Simulation summary

Crystal & Symmetry & Functional & Unit cell volume (6 atoms) [Å³] & Volume per atom [Å³] \\
\hline
SnGeO4 & P-3m1 & LDA & 71.69 & 11.95 \\